Sc₂AuIn₈ (P4/mmm) by HSE06 => unit-cell volume (11 atoms) 255.5 Å³
Pd₂PtAu (P4/mmm) by PBEsol => unit-cell volume 60.95 Å³, number of formula units Z 1
SnSi₇ (Pm) by PBEsol => unit-cell volume 172.4 Å³, number of formula units Z 1
LuCu₅S₄ (Pmc2₁) by r2SCAN => unit-cell volume 325.0 Å³, number of formula units Z 2, volume per atom 16.25 Å³